Calculated properties

formula  space group  functional  cell volume (Z = 4) [Å³]  volume per atom [Å³]
V<sub>5</sub>GaSi<sub>2</sub>  I4/mcm  r2SCAN  425.6  13.30